r2SCAN+D3(BJ) predicts that C10H8BrN3O2 (space group P2_1/m, no. 11) (remark: doubtful) has a CBM effective mass of 8.69 mₑ.
r2SCAN+rVV10 predicts that RbBeScSe3 (space group Cmcm, no. 63) has a CBM effective mass of 0.79 mₑ.
r2SCAN+rVV10 gives C10H7BrN2O2 (space group P-1) a CBM effective mass of 5.00 mₑ.
DFT-r2SCAN predicts that LaMg2TaN4 (space group Pmn2_1, no. 31) has a CBM effective mass of 0.57 mₑ.